At the HSE level, the (Mg(In) + Sn(In)) complex in bixbyite In₂O₃ (remark: shallow levels aren't counted) shows a max. stable charge state of 1 e and a lowest stable charge state of 0 e.
At the HSE level, the (Al(Mg) + B(Mg)) complex in rocksalt MgO (remark: Al_Mg–B_Mg can rearrange into a lower defect; shallow levels aren't counted) shows a max. stable charge state of 2 e.
According to HSE, Hf on Ga's site next to N on O's site in beta-Ga2O3 (C2/m) (remark: shallow levels aren't counted) has a max. stable charge state of 3 e and a lowest stable charge state of 0 e.
At the HSE level, Hf on Al's site next to a vacancy of Al in wurtzite AlN (P63mc) (remark: shallow levels aren't counted) shows a max. stable charge state of 2 e and a lowest stable charge state of -2 e.